First-principles data

DFT-r2SCAN gives AgCd<sub>2</sub>GaTe<sub>4</sub> (I-42m) (+0.5% (001) biaxial strain) a minimum optical phonon frequency ω<sub>min</sub> at the Γ point (imaginary modes negative) of 32.54 cm^-1. SevenNet-l3i5 (machine-learned potential) gives InAuCu<sub>2</sub>Sn<sub>8</sub> (I4/mmm) a minimum optical phonon frequency ω<sub>min</sub> at the Γ point (imaginary modes negative) of 31.22 cm^-1. PET-OMat-S+D3(BJ) (machine-learned potential) gives C3S8 (P-1) (at 6 GPa) a minimum optical phonon frequency ω<sub>min</sub> at the Γ point (imaginary modes negative) of 54.00 cm^-1. DFT-r2SCAN gives In<sub>2</sub>Al<sub>3</sub>N<sub>5</sub> (R-3m) (uniaxial [11-20] strain of +1%) a minimum optical phonon frequency ω<sub>min</sub> at the Γ point (imaginary modes negative) of 89.54 cm^-1, a Tr(κ<sub>L</sub>)/3 at 300 K of 10.54 W/(m·K), a κ<sub>ph</sub>(300 K) perpendicular to the c axis of 11.65 W/(m·K), a phonon thermal conductivity along the c-axis at 300 K of 8.328 W/(m·K) and an isotropic average of the lattice thermal conductivity tensor at 300 K in the absence of isotopic disorder of 10.55 W/(m·K). r2SCAN+rVV10 gives GeSbTe<sub>3</sub> (P2<sub>1</sub>/m) (under 0.5 GPa pressure) a minimum optical phonon frequency ω<sub>min</sub> at the Γ point (imaginary modes negative) of 40.72 cm^-1. DFT-PBEsol predicts that HfSiC<sub>2</sub> (P3m1) has a minimum optical phonon frequency ω<sub>min</sub> at the Γ point (imaginary modes negative) of 160.9 cm^-1, an average high-frequency dielectric constant of 11.84 and a zero-frequency electronic refractive index (directional average) of 3.442. r2SCAN+D4 predicts that Sr<sub>2</sub>P<sub>2</sub>O<sub>7</sub> (C2/m) (shear strain of +1.12% between the [001] and [010] directions) has a minimum optical phonon frequency ω<sub>min</sub> at the Γ point (imaginary modes negative) of 43.91 cm^-1, an average high-frequency dielectric constant of 2.575 and a zero-frequency electronic refractive index (directional average) of 1.605. DFT-HSE06 gives Hf3CuZn2 (P4/mmm) a minimum optical phonon frequency ω<sub>min</sub> at the Γ point (imaginary modes negative) of 76.84 cm^-1. DFT-r2SCAN gives PtAl (Pmmn) a minimum optical phonon frequency ω<sub>min</sub> at the Γ point (imaginary modes negative) of 45.65 cm^-1. DFT-HSE06 gives Mg<sub>2</sub>CoSn (P6<sub>3</sub>/mmc) a minimum optical phonon frequency ω<sub>min</sub> at the Γ point (imaginary modes negative) of 85.25 cm^-1. DFT-PBEsol predicts that Ba<sub>2</sub>HfZrO<sub>6</sub> (Fm-3m) (-2% (001) biaxial strain) has a minimum optical phonon frequency ω<sub>min</sub> at the Γ point (imaginary modes negative) of -109.5 cm^-1. DFT-r2SCAN gives Ca<sub>4</sub>As<sub>2</sub>BrI (R-3m) a minimum optical phonon frequency ω<sub>min</sub> at the Γ point (imaginary modes negative) of 42.92 cm^-1, an average high-frequency dielectric constant of 5.453, a zero-frequency electronic refractive index (directional average) of 2.335 and an optical birefringence (extraordinary minus ordinary) of -0.143.